Within HSE06+SOC, holes in Sb4Te3 (R-3m) is found to have a thermopower S with 1e+18 carriers/cm³ at 300 K of 61 μV/K, a thermopower S with 1e+19 carriers/cm³ at 300 K of 60 μV/K and a thermopower S with 1e+20 carriers/cm³ at 300 K of 40 μV/K. Ga4Pd3Zr2 (Cmce, #64) was studied in r²SCAN, where its ε_2 at 0.5 eV excluding the intraband (Drude) term equals 88, its ε_2 at 0.75 eV excluding the intraband (Drude) term equals 55, its ε_2 at 1 eV excluding the intraband (Drude) term equals 43, its ε_2 at 1.25 eV excluding the intraband (Drude) term equals 32, its ε_2 at 1.5 eV excluding the intraband (Drude) term equals 22 and its ε_2 at 2 eV excluding the intraband (Drude) term equals 16. Within HSE06, a (1 0 0) slab of ordered InP0.2As0.4Sb0.4 (Imm2, #44) (d_slab = 6.6 Å) is found to have a theoretical lowest direct bandgap of 1.089 eV. Within r2SCAN+U, Sr2FeTeO6 (P-1) is found to have an energy above the convex hull of 18 meV/atom, a mass per unit volume of 5.89 g/cm^3 and a formation enthalpy with spin-orbit coupling of -2.287 eV per atom. defect chalcopyrite Ga2ZnTe4 (calculated at 300 K) was studied in r2SCAN+rVV10, where its frequency at 50% cumulative lattice thermal conductivity equals 33 cm⁻¹ and its frequency at 90% cumulative lattice thermal conductivity equals 68 cm⁻¹. Y2Ba2Ge4O13 (C2/c, #15) was studied in r²SCAN, where its theoretical smallest direct gap equals 4.39 eV. A vanadium atom occupying a Ca lattice site in AgLaCaTe3 (P2_1/m, #11) was studied in r2SCAN+rVV10 with HSE06 band edges (remark: further charges may be stable), where its (+/0) level relative to the valence band maximum equals 0.17 eV and its (+/0) level's depth below the conduction band minimum equals 1.08 eV. CoZr6Si2 (P-62m, #189) was studied in r²SCAN, where its single-crystal elastic constant C11 equals 205 GPa, its single-crystal elastic constant C12 equals 68.3 GPa, its single-crystal elastic constant C13 equals 109 GPa, its single-crystal elastic constant C33 equals 154 GPa and its single-crystal elastic constant C44 equals 68.4 GPa. C14H14Cu2I2N4 (P-1, #2) was studied in HSE06, where its theoretical smallest direct gap equals 2.41 eV, its theoretical E_g^SOC equals 2.24 eV and its theoretical lowest direct energy gap with spin–orbit effects equals 2.34 eV. Within r2SCAN, by a search for non-collinear orders, MgVO2 (R-3m) is found to have a total magnetic moment allowing for noncollinear order of 0.00 μB per formula unit. Within r2SCAN+rVV10, AgBa (Cmcm, #63) is found to have a mass per unit volume of 5.76 g/cm^3, a formation energy with respect to competing phases of 6 meV/atom, a cohesion energy of 2.93 eV per atom and a DOS at E_F of 0.75 per eV per atom. As measured, AgBa (FeB type, Pnma) has a density of 5.68 g/cm³ (X-ray diffraction). Within GGA-PBEsol, Ru5Si (P2/m, #10) is found to have a density of states within about 0.4 eV of the Fermi energy of 1.034 states/eV per atom. Fe4TmB (P6/mmm, #191) was studied in r²SCAN, where its DOS at the Fermi level equals 0.37 per eV per atom. MnPbSr2O6 (P2_1/c, #14) was studied in r2SCAN+U shifted to the HSE06 gap, where its theoretical absorption onset relative to the band gap equals 0.56 eV, its direct absorption edge (α = 10 μm⁻¹) equals 2.49 eV, its direct optical absorption coefficient α at λ = 589 nm equals 0.60 per μm and its limiting efficiency of a 0.5-micrometre-thick solar cell based on the direct absorption spectrum equals 14.4 %. Within r²SCAN, Al2Fe7Y3 (R-3m, #166) is found to have an average volume per atom of 16.2 A^3/atom. InMgS2 (Fd-3m, #227) was studied in r²SCAN, where its square root of the Fermi-surface average of v_F² equals 5.35 10⁵ m/s, its Drude plasma frequency for E ∥ a equals 3.60 eV, its plasma energy along the b direction equals 3.60 eV and its ω_p,c equals 3.60 eV.